Simulation summary

Calculations on Au2 Ni1 (I4/mmm) with HSE06 yield a softest optical mode frequency at q = 0 (negative if unstable) of 92.85 cm^-1.